formula  space group  functional  result
Hf3TiC2As2  P3m1  r²SCAN  average QTAIM atomic volume of Hf 12.4 Å³; average QTAIM atomic volume of Ti 9.4 Å³; average QTAIM atomic volume of C 14.9 Å³; average QTAIM atomic volume of As 22.6 Å³
CoGaAl  #62  r²SCAN  average QTAIM atomic volume of Co 18.5 Å³; average QTAIM atomic volume of Ga 17.5 Å³; average QTAIM atomic volume of Al 8.1 Å³
thallium tribromide  #148  r²SCAN+rVV10  average QTAIM atomic volume of Tl 19.4 Å³; average QTAIM atomic volume of Br 36.1 Å³
Fe(CO₃)(O₂)  #1  r²SCAN+U+rVV10  average QTAIM atomic volume of Fe 8.3 Å³; average QTAIM atomic volume of C 3.0 Å³; average QTAIM atomic volume of O 12.7 Å³
C₁₅H₁₅F₂NO₃  #2  r²SCAN+rVV10  average QTAIM atomic volume of C 8.7 Å³; average QTAIM atomic volume of H 6.3 Å³; average QTAIM atomic volume of O 16.6 Å³; average QTAIM atomic volume of N 11.4 Å³; average QTAIM atomic volume of F 15.4 Å³
AgAu15In4  P4/mmm  r²SCAN  average QTAIM atomic volume of Ag 15.4 Å³; average QTAIM atomic volume of Au 19.1 Å³; average QTAIM atomic volume of In 15.4 Å³
Sr₄Ca₃Rh₂  #12  r²SCAN  average QTAIM atomic volume of Sr 34.0 Å³; average QTAIM atomic volume of Ca 28.7 Å³; average QTAIM atomic volume of Rh 53.3 Å³
La₂CuMnS₅  #36  r²SCAN  average QTAIM atomic volume of La 20.3 Å³; average QTAIM atomic volume of Cu 12.6 Å³; average QTAIM atomic volume of Mn 10.9 Å³; average QTAIM atomic volume of S 24.7 Å³
Sb3AsTe6  P21/m  r²SCAN+rVV10  average QTAIM atomic volume of Sb 26.3 Å³; average QTAIM atomic volume of As 23.9 Å³; average QTAIM atomic volume of Te 38.9 Å³
SrCuSb  #109  r²SCAN+rVV10  average QTAIM atomic volume of Sr 20.0 Å³; average QTAIM atomic volume of Cu 21.0 Å³; average QTAIM atomic volume of Sb 36.6 Å³
Mg₁₄SiBi  #187  r²SCAN  average QTAIM atomic volume of Mg 12.6 Å³; average QTAIM atomic volume of Si 48.6 Å³; average QTAIM atomic volume of Bi 52.0 Å³
KIrBeH₆  #149  r²SCAN  average QTAIM atomic volume of K 21.9 Å³; average QTAIM atomic volume of Ir 20.9 Å³; average QTAIM atomic volume of Be 2.0 Å³; average QTAIM atomic volume of H 8.1 Å³
Ti₂Fe₂Ru₂GaAl  #115  r²SCAN  average QTAIM atomic volume of Ti 9.2 Å³; average QTAIM atomic volume of Fe 14.2 Å³; average QTAIM atomic volume of Ru 20.5 Å³; average QTAIM atomic volume of Ga 13.0 Å³; average QTAIM atomic volume of Al 6.3 Å³
Rb₂Pu₂Br₇  #65  r²SCAN+U  average QTAIM atomic volume of Rb 29.3 Å³; average QTAIM atomic volume of Pu 23.7 Å³; average QTAIM atomic volume of Br 40.7 Å³
elpasolite Cs2LiLaCl6  Fm-3m  r²SCAN+rVV10  average QTAIM atomic volume of Cs 38.2 Å³; average QTAIM atomic volume of Li 3.6 Å³; average QTAIM atomic volume of La 20.0 Å³; average QTAIM atomic volume of Cl 33.2 Å³
NaZn3(CO3)4  R32  r²SCAN  average QTAIM atomic volume of Na 8.3 Å³; average QTAIM atomic volume of Zn 8.7 Å³; average QTAIM atomic volume of C 2.9 Å³; average QTAIM atomic volume of O 13.1 Å³
ScMg₂In₃  #2  r²SCAN  average QTAIM atomic volume of Sc 14.1 Å³; average QTAIM atomic volume of Mg 9.8 Å³; average QTAIM atomic volume of In 34.3 Å³
LiGaSi2O6  C2/c  r²SCAN  average QTAIM atomic volume of Li 3.4 Å³; average QTAIM atomic volume of Ga 6.9 Å³; average QTAIM atomic volume of Si 2.7 Å³; average QTAIM atomic volume of O 14.3 Å³
CaAg₂F₈  #97  r²SCAN  average QTAIM atomic volume of Ag 13.8 Å³; average QTAIM atomic volume of Ca 11.4 Å³; average QTAIM atomic volume of F 14.6 Å³
CrRh₂Ir  #38  r²SCAN  average QTAIM atomic volume of Cr 9.2 Å³; average QTAIM atomic volume of Rh 14.4 Å³; average QTAIM atomic volume of Ir 16.3 Å³
SrNi₃Ti₄O₁₂  #204  r²SCAN+U  average QTAIM atomic volume of Sr 13.9 Å³; average QTAIM atomic volume of Ni 9.7 Å³; average QTAIM atomic volume of Ti 6.7 Å³; average QTAIM atomic volume of O 11.5 Å³
ZrRhGe  #62  r²SCAN  average QTAIM atomic volume of Zr 14.1 Å³; average QTAIM atomic volume of Rh 18.9 Å³; average QTAIM atomic volume of Ge 17.2 Å³
Ba₅Sb₂OS  #123  r²SCAN+rVV10  average QTAIM atomic volume of Ba 29.4 Å³; average QTAIM atomic volume of Sb 57.1 Å³; average QTAIM atomic volume of O 16.3 Å³; average QTAIM atomic volume of S 47.4 Å³
BaGaSn  #187  r²SCAN  average QTAIM atomic volume of Ba 30.4 Å³; average QTAIM atomic volume of Ga 28.5 Å³; average QTAIM atomic volume of Sn 36.6 Å³
Cu₅(NH₃)₄(CN)₆  #14  r²SCAN+rVV10  average QTAIM atomic volume of Cu 13.7 Å³; average QTAIM atomic volume of C 11.8 Å³; average QTAIM atomic volume of N 16.2 Å³; average QTAIM atomic volume of H 3.5 Å³
TiNbP₂  #164  r²SCAN  average QTAIM atomic volume of Ti 9.7 Å³; average QTAIM atomic volume of Nb 13.5 Å³; average QTAIM atomic volume of P 20.4 Å³
Zr₃PdPt₂Ga₂Al  #38  r²SCAN  average QTAIM atomic volume of Zr 13.7 Å³; average QTAIM atomic volume of Pd 23.2 Å³; average QTAIM atomic volume of Pt 26.4 Å³; average QTAIM atomic volume of Ga 16.2 Å³; average QTAIM atomic volume of Al 8.9 Å³
CoNiCuGa  #216  r²SCAN  average QTAIM atomic volume of Co 11.4 Å³; average QTAIM atomic volume of Ni 11.9 Å³; average QTAIM atomic volume of Cu 11.1 Å³; average QTAIM atomic volume of Ga 11.8 Å³
WRhB  #63  r²SCAN  average QTAIM atomic volume of W 12.6 Å³; average QTAIM atomic volume of Rh 14.8 Å³; average QTAIM atomic volume of B 7.3 Å³
NpB12H12  P1  r²SCAN  average QTAIM atomic volume of Np 22.5 Å³; average QTAIM atomic volume of B 6.5 Å³; average QTAIM atomic volume of H 9.9 Å³
Ba₃Sc₂WO₉  #164  r²SCAN  average QTAIM atomic volume of Ba 21.8 Å³; average QTAIM atomic volume of Sc 8.3 Å³; average QTAIM atomic volume of W 8.5 Å³; average QTAIM atomic volume of O 13.3 Å³
Hf₃VMn₈  #8  r²SCAN  average QTAIM atomic volume of Hf 15.5 Å³; average QTAIM atomic volume of V 14.1 Å³; average QTAIM atomic volume of Mn 15.5 Å³